Simulation summary

r²SCAN run on Re4MoC3 [P-6m2, hexagonal] finished: net magnetic moment = 0.00 μB/formula unit
r²SCAN run on CaMn2SbBi [P3m1, trigonal] finished: net magnetic moment = 0.01 μB/formula unit
r²SCAN run on Ti5ZrN4 [C2/m, monoclinic] finished: net magnetic moment = 0.00 μB/formula unit
PBEsol run on Rh2NiTb2 [Cmce, orthorhombic] (remark: 4f moments left out) finished: net magnetic moment = 0.00 μB/formula unit